DFT results

formula  symmetry  method  average nearest-neighbor distance around Nb (CN = 6) [angstrom]  average nearest-neighbor distance around Ta (CN = 6) [angstrom]
monoclinic Na2Li2Ta3NbTe8  Cm  r2SCAN  2.817  2.810